According to r2SCAN meta-GGA, ZnPdCoHf (F-43m) has a NN Co–Zn separation of 2.69 Å, a NN Hf–Co separation of 2.69 Å and a NN Hf–Pd separation of 2.69 Å.
According to r2SCAN meta-GGA, NbTa3Li4O12 (R3) has a conduction band edge slope dE_c/dT at 300 K with fixed lattice parameters of -0.44 meV/K, a zero-point renormalization of the conduction band minimum at fixed lattice parameters of -330 meV and a conduction band edge shift at 300 K (fixed lattice) of -406 meV.
At the r²SCAN+U level, Co3NiLa4O12 (P-1) shows a C44 of 84.1 GPa, a C55 of 69.0 GPa, a C66 of 80.3 GPa, a C14 of 11.5 GPa, a C15 of -7.8 GPa and a C16 of 5.2 GPa.
At the r2SCAN meta-GGA level, IrK5O6 (C2/m) shows an unsigned on-site spin magnetic moment (Ir, w/ SOC) of 0.68 Bohr magnetons.
At the r2SCAN meta-GGA level, Ga4Cu4Hf3 (Immm) shows a Vzz(Cu) of -1.92 ×10²¹ V/m², an electric field gradient asymmetry η at the copper nucleus of 0.09, a magnitude of CQ(Cu) of 10.2 MHz and a highest Cu NQR frequency of 5.11 MHz.
According to HSE06 hybrid DFT, La3P2Te (Immm) has a calculated bandgap of 0.00 eV.
According to r2SCAN meta-GGA, Pd2Rb3CsH8 (P-4) (pressurized to 1 GPa) (remark: doubtful) has a hole effective mass mh* harmonically averaged over directions of 8.954 m_0.
At the r2SCAN meta-GGA level, Al9Pt3La2 (C2/c) shows an incompressibility of 117 GPa.